compound  space group  method  result
Mo3Ni  Pm-3m  MACE-MPA-0 (machine-learned potential)  unit cell volume 57.75 Å³; number of atoms in the cell 4
ordered Hf$_{0.25}$Ti$_{0.75}$  P6$_3$/mmc  r²SCAN  cell volume (8 atoms) 148.5 Å³
AgMnCaGe$_2$  F222  SevenNet-l3i5 (machine-learned potential)  unit cell volume 397.1 Å³; number of atoms in the cell 20
Co$_2$TaMg  Fm$\bar{3}$m  N12  cell volume V 211.0 Å³; number of atoms in the cell 16; volume per atom 13.19 Å³
Mo$_4$Sm$_2$RaO$_{16}$  C2/c  HSE  unit cell volume (Z = 4) 1370 Å³
CaFeOS  P21  r²SCAN+rVV10  cell volume V 138.3 Å³; number of atoms in the cell 8
Hf$_2$BiNaO$_6$  P4/mmm  GGA-PBEsol  volume of the unit cell 136.0 Å³; number of formula units Z 1
AlSc$_2$Rb$_3$Sb$_3$H$_3$  R3  DFT-LDA  cell volume (hexagonal axes, 36 atoms) 981.0 Å³; volume per atom 27.25 Å³
Sb$_3$AsS$_3$  R$\bar{3}$m  r²SCAN+D3(BJ)  unit cell volume (hexagonal axes) 1050 Å³; number of atoms in the cell 42; volume per atom 24.99 Å³
B2Te5  I4/m  GGA-PBEsol  unit cell volume (14 atoms) 356.0 Å³
Sn$_2$TeSe$_3$  Pmn2$_1$  r²SCAN+rVV10  unit cell volume 333.8 Å³; number of formula units Z 2
V5Cr3  P4/mmm  GGA-PBEsol  unit-cell volume 97.29 Å³; number of atoms in the cell 8